First-principles data

PdGaAl4 [I41/amd, #141]; r2SCAN; g(E_F) 0.22 per eV per atom
TiAsSe [Immm, #71]; r2SCAN; g(E_F) 0.16 per eV per atom
Y10Mg3Ni [P63/mmc, #194]; r2SCAN; g(E_F) 1.03 per eV per atom
Hf4PtAg [P4/mmm, #123]; r2SCAN; g(E_F) 0.54 per eV per atom
La2Mn2Ni15 [R-3m, #166]; r2SCAN; g(E_F) 0.77 per eV per atom
Zr4Co3In16 [P4/mmm]; r2SCAN; g(E_F) 0.44 per eV per atom
Ca3Ru4Si4 [I-43m, #217]; r2SCAN; g(E_F) 0.24 per eV per atom
Au4Sb [I4/m, #87]; r2SCAN; g(E_F) 0.26 per eV per atom
Mg4AgGa5 [P4/mmm, #123]; r2SCAN; g(E_F) 0.31 per eV per atom
NbV3Cr4 [P4/mmm, #123]; r2SCAN; g(E_F) 0.93 per eV per atom
Na4Sc3PaSe8 [R-3m, #166]; r2SCAN; g(E_F) 0.52 per eV per atom
RuIrGa2 [P4/mmm, #123]; r2SCAN; g(E_F) 0.33 per eV per atom